Calculated properties

Calculations on Mg(OH)₂ (Fdd2, no. 43) with rVV10 yield a total spin moment per formula unit of 0.00 μB.